First-principles data

According to PET-OMat-S (machine-learned potential), W$_5$Al (No. 123) (using the Cr$_5$Al cell parameters) (remark: without LO-TO splitting) has an ω$_{max}$(Γ) of 468 cm⁻¹.

According to r²SCAN, Ba2RhPtIn6 (Immm) has a mean imaginary part of the interband dielectric function from 800 to 2500 nm of 30.

At the r2SCAN+rVV10 level, C16H20Gd2O20S2 (P-1) shows a μ_0M_s of 0.28 T.

At the r²SCAN level, BaOsGa$_3$(100) (No. 221) shows a work function Φ of 2.7 eV.

At the MS-B86bl level, CdZn2HgSe3Te (Cm) (remark: doubtful: it includes the strain energy of another functional's geometry) shows an E$_f$ of -0.4 eV atom⁻¹.

At the r²SCAN level, the (001) surface of Ca2ZnSi3 (Fmmm) (ending in half a plane of Ca over 2 Si) shows a work function Φ of 3.0 eV.

At the HSE06 level, CrB-type strontium monogermanide shows a computed bandgap energy of 0.0 eV.

At the r²SCAN level, Sc$_6$PdGa$_3$ (No. 11) shows a Sc 3d orbital occupancy per atom of 1.8, an E$_F$-referenced center of mass of the occupied Sc 3d partial DOS of -1.60 eV, a Pd 4d orbital occupancy per atom of 9.2, an E$_F$-referenced center of mass of the occupied Pd 4d partial DOS of -3.68 eV, a Ga 4s orbital occupancy per atom of 1.3 and an E$_F$-referenced center of mass of the occupied Ga 4s partial DOS of -6.50 eV.

According to HSE06, K$_2$FeBr$_4$ (No. 2) has a computed E$_g$^dir of 3.62 eV.

At the r2SCAN+U level, CoIn$_2$SnO$_6$ (No. 146) shows a mean-field critical temperature of 2.9 K, a Weiss constant θ of -7.5 K, a bandwidth of spin-wave excitations of 0.87 meV and a max. magnon speed of 0.53 km s⁻¹.

According to r²SCAN, SrTi$_3$O$_7$ (No. 11) (+2% uniaxial deformation along [100]) has a unit-cell parameter a of 6.776 Å, a lattice constant b of 3.789 Å, a c-axis length of 10.68 Å, a ρ of 4.196 g cm⁻³, a ⟨d$_{NN}$⟩ of 1.904 Å and a smallest first-neighbour distance of oxygen of 1.771 Å.

According to r²SCAN, La2Pd3Ga (Fmmm) has an E$_f$ of -0.8 eV atom⁻¹.

According to r2SCAN+rVV10, NpBr3 (Cmcm) has a mean Bader effective charge Q$_B$ of Np of 1.97 e and a mean Bader effective charge Q$_B$ of Br of -0.66 e.

At the MEAM (force field) level, niobium (Nb) (No. 70) (under an applied pressure of 3 GPa) (remark: doubtful: it relaxed to a cell whose proportions differ from the given one's by over 8%) shows a minimum optical phonon frequency ω$_{min}$ at the Γ point (imaginary modes negative) of 77.04 cm⁻¹.

According to HSE06 + spin-orbit coupling, hole carriers in CaY$_2$F$_8$ (No. 42) (remark: The holes are so heavy that they may hop rather than move in bands, which the calculation assumes) has a 600 K Seebeck coefficient when doped to 1e+18 carriers per cubic centimeter of 858 uV/K, a 600 K Seebeck coefficient when doped to 1e+19 carriers per cubic centimeter of 660 uV/K, a 600 K Seebeck coefficient when doped to 1e+20 carriers per cubic centimeter of 461 uV/K and a 600 K Seebeck coefficient when doped to 1e+21 carriers per cubic centimeter of 263 uV/K.

At the PET-OMat-S (machine-learned potential) level, VAlC$_2$ (No. 156) (remark: without LO-TO splitting) shows an ω$_{max}$(Γ) of 694 cm⁻¹.

At the r2SCAN+rVV10 level, a random solid solution of Sc$_2$Te$_{1.125}$Se$_{1.875}$ (No. 70) shows an atomic volume of 26 Å³/atom.

At the HSE06 level, InAlTe$_2$ (No. 140) shows a computed bandgap energy of 0.2 eV.

According to HSE12s, MnSiAl$_2$ (No. 139) has a computed bandgap energy of 0.0 eV.

At the PBEsol+U+D3(BJ) level, elpasolite cesium sodium indium chloride shows a bulk elastic modulus of 26 GPa.

According to HSE06+D3, an ultrathin sheet of Mo$_2$SSe$_2$Te (No. 8) (4-layer) (remark: doubtful) has an E$_{vac}$ − E$_{VBM}$ of 5.0 eV.

At the r²SCAN level, HfFe$_6$Si$_6$ (No. 191) shows an absolute value of the spin moment μ$_S$ at the Fe site (SOC included) of 2.26 μB.

According to r²SCAN, the aluminum–gallium complex (Al$_\text{Ti}$–Ga$_\text{Ti}$) in rutile titanium dioxide (remark: sensitive to the host's soft mode) has a binding energy of the complex (Al$_\text{Ti}^{-}$ + Ga$_\text{Ti}^{-}$ -> (Al$_\text{Ti}$–Ga$_\text{Ti}$)$^{2-}$, > 0 is attractive) of 0.12 eV.

According to r²SCAN, Pd$_6$Pt$_2$Al (No. 136) has a bulk resistivity times mean free path along the axis where the product is largest of 9.96 ×10⁻¹⁶ Ω m².

At the rVV10 level, an ultrathin sheet of SrInBF$_6$ (No. 1) (2-layer) shows a ⟨d$_{NN}$⟩ of 1.813 Å, a vertical distance between the top and bottom atoms of 11.67 Å and an average interlayer spacing of 7.078 Å.

According to r2SCAN + spin-orbit coupling, LiNbI6 (C2/m) has a spin-splitting energy ΔE (VB) of 0.00 meV, a VB spin-splitting coefficient α of 0.00 eV Å, a conduction band spin-splitting energy of 0.00 meV and a conduction-band spin-splitting coefficient α of 0.00 eV Å.

At the HSE06 level, Rb3TcN3 (P21/c) shows a computed bandgap energy of 2.2 eV.

At the r2SCAN shifted to the HSE06 gap + spin-orbit coupling level, LiBiSe2 (R-3m) shows a refractive index at 589 nm (E ⊥ c) of 4.38 and a refractive index along the c axis at 589 nm of 4.30.

At the PET-OMat-S (machine-learned potential) level, TaAuAg (No. 129) shows an E$_f$ of -0.1 eV atom⁻¹.

At the HSE06 + spin-orbit coupling level, electron carriers in HgGa$_4$P$_4$Se (No. 160) shows a (S²σ/τ)_max at T = 300 K subject to abs(S) ≥ 100 μV/K of 16 ×10¹⁰ W/(m K² s).

At the r²SCAN level, Fr2NaCdF6 (Fm-3m) shows a Curie point of 70 K, a mean-field critical temperature of 371 K, a Weiss constant θ of 368 K and a bandwidth of spin-wave excitations of 2020 meV.

At the r2SCAN+U+rVV10 shifted to the HSE06 gap level, CsMgMnBr$_5$ (No. 15) shows a long-wavelength refractive index of 1.77, an ion-clamped dielectric constant of 3.15, a 589 nm refractive index of 1.81, a Δn (long-wavelength limit) of 0.031, a birefringence at a wavelength of 589 nm of 0.035 and an Abbe no. of 32.